## ordered Mo0.5W0.5Pt2 [P6/mmm, #191]
rMS-RPBEl results
remark: doubtful: it includes the strain energy of another functional's geometry
energy of mixing from MoPt2 and WPt2 in the P6/mmm structure: -2.926 meV/atom